Simulation summary

DFT (r2SCAN) run on Ag2Mn3S6 (space group #12), temperature: 300 K finished: median vg (heat carriers, highest-κ direction) = 1.5 km s⁻¹, median lifetime of phonons carrying heat along the best-conducting direction = 0.88 ps
DFT (r2SCAN) run on sodium indate (space group #166), temperature: 300 K finished: median vg (heat carriers, highest-κ direction) = 2.7 km s⁻¹, median lifetime of phonons carrying heat along the best-conducting direction = 7.1 ps
r2SCAN+U run on tavorite vanadium fluorophosphate, temperature: 600 K finished: median group velocity of heat-carrying phonons along the direction of lowest thermal conductivity = 2.1 km s⁻¹, median lifetime of heat-carrying phonons along the direction of lowest thermal conductivity = 2.7 ps
r2SCAN+rVV10 run on BSeF (space group R3m), at 300 K finished: median velocity of the phonons responsible for heat conduction = 3.8 km s⁻¹